AuCsNa [P-3m1]
functional: r2SCAN+rVV10
density: 4.35 g/cm³
energy above competing phases: 77 meV/atom
cohesive energy: 2.06 eV/atom
states at Fermi level: 0.42 per eV per atom

Li2BaSi [Pmmn]
functional: r2SCAN
density: 3.01 g/cm³
energy above competing phases: -24 meV/atom
cohesive energy: 2.80 eV/atom
states at Fermi level: 0.08 per eV per atom
experimental value: density 2.99 g/cm³ (X-ray density)

mercury(II) metavanadate [C2]
functional: r2SCAN
density: 3.28 g/cm³
cohesive energy: 4.98 eV/atom

O12Pb2Si5 [I-4]
functional: r2SCAN
density: 4.07 g/cm³
energy above competing phases: 97 meV/atom
cohesive energy: 5.90 eV/atom

CoF3H [C2/c]
functional: r2SCAN
density: 3.53 g/cm³
cohesive energy: 3.89 eV/atom

Ca2Cu2Ga [Immm]
functional: r2SCAN
density: 4.49 g/cm³
energy above competing phases: -12 meV/atom
cohesive energy: 3.26 eV/atom
states at Fermi level: 0.42 per eV per atom

Bi3Sr4 [I-43d]
functional: r2SCAN+rVV10
density: 6.29 g/cm³
energy above competing phases: 22 meV/atom
cohesive energy: 3.30 eV/atom
states at Fermi level: 0.81 per eV per atom

As4CaY5 [R-3m]
functional: r2SCAN
density: 4.57 g/cm³
cohesive energy: 4.82 eV/atom

ILuS [Pmmn]
functional: PBE
density: 5.00 g/cm³
energy above competing phases: -28 meV/atom
cohesive energy: 4.61 eV/atom
experimental value: ILuS (hexagonal): density 5.7 g/cm³ (X-ray density)

CoN2Sr2 [I4/mmm]
functional: r2SCAN
density: 4.69 g/cm³
energy above competing phases: -11 meV/atom
cohesive energy: 4.26 eV/atom

As2SeTe2 [R-3m]
functional: rev-vdW-DF2
density: 6.01 g/cm³
energy above competing phases: -14 meV/atom

F24Lu4Na7Rb5 [P1]
functional: r2SCAN
density: 4.55 g/cm³
energy above competing phases: 33 meV/atom
cohesive energy: 4.78 eV/atom

FeGe4P4 [P1]
functional: r2SCAN
density: 5.01 g/cm³
energy above competing phases: 72 meV/atom
cohesive energy: 3.87 eV/atom

LaF3 [R-3c]
functional: r2SCAN
density: 5.79 g/cm³
energy above competing phases: 153 meV/atom
cohesive energy: 6.00 eV/atom
experimental value: LaF3 (P-3c1): density 5.94 g/cm³ (given as specific gravity), cohesive energy 6.13 eV per atom (heats of formation)

KNa2O4V [I-42m]
functional: r2SCAN
density: 2.78 g/cm³
cohesive energy: 4.74 eV/atom

CsGe2Pt2 [I4/mmm]
functional: r2SCAN+rVV10
density: 9.08 g/cm³
energy above competing phases: -32 meV/atom
cohesive energy: 4.71 eV/atom
states at Fermi level: 0.36 per eV per atom

B8Fe3MgO16 [C2]
functional: r2SCAN+U
density: 3.94 g/cm³

Cl8I3Sb [P-1]
functional: r2SCAN+rVV10
density: 3.50 g/cm³
energy above competing phases: -14 meV/atom
cohesive energy: 2.07 eV/atom

AlCu3Zr2 [P6_3/mmc]
functional: r2SCAN
density: 7.06 g/cm³
energy above competing phases: 26 meV/atom
cohesive energy: 4.74 eV/atom
states at Fermi level: 0.65 per eV per atom

Ho4Tl3 [I-43d]
functional: PBE
density: 10.50 g/cm³
energy above competing phases: 94 meV/atom
states at Fermi level: 1.44 per eV per atom

B4UW [Cmmm]
functional: PBE
density: 12.27 g/cm³
energy above competing phases: -6 meV/atom
cohesive energy: 7.12 eV/atom
states at Fermi level: 0.77 per eV per atom

IrTaO4 [Imma]
functional: r2SCAN
density: 10.91 g/cm³
energy above competing phases: 129 meV/atom
cohesive energy: 6.44 eV/atom

KNiSe [Pnma]
functional: r2SCAN
density: 3.97 g/cm³
energy above competing phases: 99 meV/atom
cohesive energy: 3.38 eV/atom
states at Fermi level: 0.40 per eV per atom

Al8Ba3Mg [R-3m]
functional: r2SCAN
density: 3.68 g/cm³
energy above competing phases: 61 meV/atom
cohesive energy: 3.25 eV/atom
states at Fermi level: 0.35 per eV per atom

lithia [Fm-3m]
functional: r2SCAN
density: 2.08 g/cm³
energy above competing phases: -734 meV/atom
cohesive energy: 3.98 eV/atom
experimental value: density 2.013 g/cm³ (given as specific gravity), cohesive energy 4.01 eV per atom (heats of formation)

AlF3O3W [R3]
functional: r2SCAN
density: 5.21 g/cm³
cohesive energy: 5.87 eV/atom

AlB4NO6 [P6_3mc]
functional: r2SCAN
density: 3.32 g/cm³
energy above competing phases: -44 meV/atom
cohesive energy: 6.75 eV/atom

Ni2PrSi2 [I4/mmm]
functional: PBE
density: 6.50 g/cm³
states at Fermi level: 0.67 per eV per atom

Tl2NiMnO6 [R-3]
functional: r2SCAN+U
density: 9.26 g/cm³
energy above competing phases: 40 meV/atom

K3TaSe4 [I-43m]
functional: r2SCAN+rVV10
density: 4.07 g/cm³
cohesive energy: 4.04 eV/atom

Cu6Na2S5 [I-4m2]
functional: r2SCAN
density: 4.61 g/cm³
energy above competing phases: 60 meV/atom
cohesive energy: 3.59 eV/atom
states at Fermi level: 0.51 per eV per atom

ZrAu2 [I4/mmm]
functional: PBEsol
density: 14.71 g/cm³
mean distance to the nearest neighbour: 2.884 Å
lattice constant a: 3.542 Å
lattice constant c: 8.733 Å
mean distance from the Zr site to its 10 nearest neighbours: 2.903 Å
experimental value: a = 3.544, c = 8.732 Å (MoSi2 type)